La2NiCu3As4 (space group P-4m2)
functional: r²SCAN
plasma energy ħω_p: 4.21 eV
root mean square (RMS) electron velocity on the Fermi surface: 6.63 ×10⁵ m/s
product of electrical resistivity ρ and carrier mean free path λ: 20.8 ×10⁻¹⁶ Ω m²
minimum plasma frequency: 2.07 eV
plasma frequency along the direction where it is highest: 4.94 eV
ρλ along the most favorable axis: 15.8 ×10⁻¹⁶ Ω m²